## RaB₂S₄ in I4, temperature: 300
GGA-PBEsol results
κL in the highest-conductivity direction (BTE, PBEsol, 300 K): 17.44 W m-1 K-1
lowest directional κL at 300 K from the PBEsol phonon Boltzmann transport equation: 1.97 W m-1 K-1
ratio of highest to lowest directional lattice thermal conductivity at 300 K from the Boltzmann transport equation with PBEsol: 8.85
κl,avg (300 K, isotopically pure, BTE, PBEsol): 7.33 W m-1 K-1
phonon ⟨Γ/ω⟩ at 300 K (PBEsol, BTE): 1.9 %
interband tunnelling share of κ_lat at 300 K (Boltzmann equation, PBEsol functional): 3 %